Computed values

BiCoO in #166 was studied in r2SCAN, where its volume of the conventional unit cell (hexagonal axes, 18 atoms) equals 302.5 Å³.
Within r2SCAN, Al4As4BN in #44 is found to have a volume of the conventional unit cell of 372.8 Å³ and a number of formula units Z of 2.
Within LDA, NiRu5 in #187 is found to have a volume of the conventional unit cell of 76.33 Å³ and a number of atoms in the cell of 6.
Within PET-OMAD-S (machine-learned potential), TaNbCu2Si4 in P4mm is found to have a volume of the conventional unit cell (8 atoms) of 110.2 Å³.
Within r2SCAN, FKNb2O6Sr in #71 is found to have a volume of the conventional unit cell (44 atoms) of 664.8 Å³.
Within r²SCAN+U, Li2MnNiO4 in #13 is found to have a volume of the conventional unit cell of 134.6 Å³ and a number of formula units Z of 2.
MoO4Zr in #141 was studied in r2SCAN, where its volume of the conventional unit cell equals 251.5 Å³ and its number of formula units Z equals 4.
NbO8TaY2 in #71 was studied in MACE-MPA-0 (machine-learned potential), where its volume of the conventional unit cell equals 328.2 Å³ and its number of formula units Z equals 2.
Within r2SCAN, BiLaO6Ru2 in #155 is found to have a volume of the conventional unit cell (hexagonal axes, Z = 3) of 369.1 Å³.
Within MACE-MPA-0 (machine-learned potential), AlGaO3 in #62 is found to have a volume of the conventional unit cell of 190.4 Å³ and a number of atoms in the cell of 20.
Se6SnTi2 in #148 was studied in rev-vdW-DF2, where its volume of the conventional unit cell (hexagonal axes, Z = 3) equals 642.3 Å³.
Fe4LuTa in #216 was studied in r2SCAN, where its volume of the conventional unit cell (24 atoms) equals 347.0 Å³ and its volume per atom equals 14.46 Å³.